Calculated properties

r2SCAN with HSE06 band edges gives a Sb monovacancy in kyawthuite (BiSbO4) (optimal growth conditions for forming the defect) a charge-state +3 formation energy (EF at the VB maximum) of 3.16 eV, a charge-state +2 formation energy (EF at the VB maximum) of 4.71 eV, a charge-state 0 formation energy (EF at the VB maximum) of 8.06 eV, a charge-state -2 formation energy (EF at the VB maximum) of 11.02 eV, a charge-state -3 formation energy (EF at the VB maximum) of 13.11 eV and a charge-state -5 formation energy (EF at the VB maximum) of 18.71 eV.
r2SCAN predicts that Sr9Tl4H (I4/m) has an abs. cross section per particle volume (small sphere in water, 400–700 nm) of 30 μm²/μm³ and an abs. cross section per particle volume (small sphere in water, 700–1350 nm) of 6.9 μm²/μm³.